DFT results

* monoclinic platinum tin oxide (PtSnO<sub>4</sub>) [C2/m, #12]: r2SCAN+rVV10 electron mass within layers 2.2 m_e, electron density of states mass 10 m_e, effective density of conduction states at 300 K 8.2e+20 per cm³, distance to the next conduction band 0.60 eV, hole mass 3.0 m_e, hole mass within layers 3.3 m_e
* orthorhombic zirconium fluoride (ZrF<sub>4</sub>) [Ccce, #68]: r2SCAN+rVV10 electron mass within layers 2.9 m_e, electron density of states mass 7.4 m_e, effective density of conduction states at 300 K 5e+20 per cm³, distance to the next conduction band 0.43 eV, hole mass 7.3 m_e, hole mass within layers 5.2 m_e